Computed values

Task: estimate the r2SCAN meta-GGA result for thiospinel CuFeCr4S8.
Answer: other spins edge below the valence band top 0.21 eV and other spins edge above the conduction band bottom 0.66 eV